MoAl₅(011̄2) (R3̄c), a half layer of Al termination above Al and Al by r2SCAN meta-GGA → surface formation energy 1.4 J m-2
Ca2RhZrO6 (P21/c), at 600 K by r2SCAN meta-GGA → frequency below which phonons contribute 50% of κL in 100 nm grains 85 cm^-1, frequency below which phonons contribute 90% of κL in 100 nm grains 230 cm^-1
PaTcPO (P4/nmm) by r2SCAN meta-GGA → magnetisation μ0M 0.15 T, spin polarization at the Fermi level -48 %
MnCoB₂ (P2₁/m) by r2SCAN meta-GGA (remark: metallic, and in good metals electrons carry most of the heat) → Pugh's ratio B/G 1.67, speed of sound (longitudinal) 8.18 km/s, transverse wave speed cT 4.72 km/s, average speed of sound 5.24 km/s, Debye temperature θD 779 K, minimum lattice thermal conductivity 2.4 W m⁻¹ K⁻¹
CoRu₃Sb₉Te₃(101̄1) (R3̄), spin-paired calculation by r2SCAN meta-GGA → work function φ 4.7 eV
K2Ca3Cl8 (C2/m) by r2SCAN+rVV10 → E_hull 31 meV/atom, cohesive energy (E_coh) 4.11 eV atom⁻¹, D_calc 2.00 g/cm³
wurtzite GaN (P63mc) by r2SCAN meta-GGA → temperature coefficient of the band gap at 300 K -0.39 meV/K, zero-point motion correction to the bandgap -242 meV, Eg(300 K) − Eg(static lattice) -307 meV, change in band gap from 0 to 300 K -65 meV, average electronic dielectric constant 5.40; vs measured: electronic permittivity 5.5
Na3Ac3US8 (R-3m) by r2SCAN+rVV10 → effective DOS Nv (T = 300 K) 1.1e+20 cm⁻³, energy offset ΔE to the next same-spin valence band 0.29 eV, energy offset to the valence-band maximum of the other spin channel 1.67 eV
ErHgSn (P63mc) by r2SCAN meta-GGA → formation energy from the elements -0.5 eV atom⁻¹
Na2CuSb2 (C2/m) by r2SCAN+rVV10 → unscreened Drude plasma frequency ħω_p 3.14 eV, unscreened plasma energy (minimum over polarisation directions) 2.35 eV, lowest bulk plasmon energy 13.36 eV, solar absorptance of an opaque sample 60 %, visible transmittance T_vis at a film thickness of 10 nm 39 %, spectral width of the indefinite-permittivity range 0.16 eV
SrYMnSe₄ (P2₁/m) by r2SCAN+rVV10 → elastic stiffness constant C46 -6.7 GPa
Cd₁₅Be₈PdO₂₄(131̄) (P1) by r2SCAN meta-GGA (remark: may be polar) → surface formation energy 0.9 J m-2